Computed values

crystal; functional; high-frequency dielectric constant; refraction index; birefringence; electronic zero-frequency reflectivity R(0); electronic polarizability [Å³ per formula unit]; measured
zincblende MnTe; HSE06 hybrid DFT; 6.10; 2.47; 0.000; 0.179; 9.27; "MnTe (P63/mmc): refractive index 3.26 (at 589 nm); MnTe (hexagonal, P63/mmc): electronic permittivity 11.5 (single crystal, 300 K, unpolarised light, Kramers-Kronig of IR reflectance)"